DFT results

ordered NiSe0.5S0.5 (space group P-6m2, No. 187) was studied in r²SCAN, where its conventional cell volume equals 60.40 Å³ and its number of atoms in the cell equals 4.
Within GGA-PBE, InCu3 (space group Pm-3m, No. 221) is found to have a volume of the unit cell (Z = 1) of 57.78 Å³.
Zr9C (space group C2/m) was studied in r²SCAN, where its volume of the conventional unit cell equals 3432 Å³ and its number of formula units Z equals 16.
Cu4LiNb (space group F-43m, No. 216) was studied in optB86b-vdW, where its cell volume (Z = 4) equals 319.3 Å³.
SnNi2Sb (space group Pmmn, No. 59) was studied in GGA-PBEsol, where its unit cell volume (8 atoms) equals 133.9 Å³.
Within SCAN, vacancy-ordered double perovskite Cs2SnCl6 (space group Fm-3m) is found to have a volume of the unit cell of 1116 Å³ and a number of atoms in the cell of 36.
Pd3Cu2In2 (space group R-3m) was studied in HSEsol, where its unit cell volume (hexagonal axes) equals 324.1 Å³ and its number of formula units Z equals 3.
MoWNbSi6 (space group I4mm, No. 107) was studied in r²SCAN, where its cell volume (18 atoms) equals 248.2 Å³ and its volume per atom equals 13.79 Å³.
germanous oxide (GeO) (space group P212121, No. 19) was studied in r²SCAN, where its conventional cell volume (Z = 8) equals 246.7 Å³ and its volume per atom equals 15.42 Å³.
Ta6Hf3Ge2C7 (space group P3m1, No. 156) was studied in r2SCAN+rVV10, where its unit cell volume equals 233.6 Å³, its number of formula units Z equals 1 and its volume per atom equals 12.98 Å³.
AuGa (space group P63/mmc) was studied in GGA-PBEsol, where its volume of the conventional unit cell (Z = 2) equals 73.53 Å³ and its volume per atom equals 18.38 Å³.
AlIn3P4 (space group P-4m2, No. 115) was studied in r²SCAN, where its unit-cell volume equals 194.3 Å³, its number of formula units Z equals 1 and its volume per atom equals 24.28 Å³.
gadolinium nickelate (GdNiO3) (space group Pnma, No. 62) was studied in r2SCAN+U, where its unit-cell volume (20 atoms) equals 217.0 Å³.
Within MACE-MPA-0 (machine-learned potential), Al2MnNi (space group P4/mmm) is found to have a unit-cell volume of 50.58 Å³, a number of formula units Z of 1 and a volume per atom of 12.65 Å³.
NbSi (space group Cmmm, No. 65) was studied in WC, where its cell volume (4 atoms) equals 62.36 Å³.
Cr2ZnTe4 (space group Fd-3m, No. 227) was studied in r2SCAN+rVV10, where its volume of the unit cell equals 1459 Å³ and its number of atoms in the cell equals 56.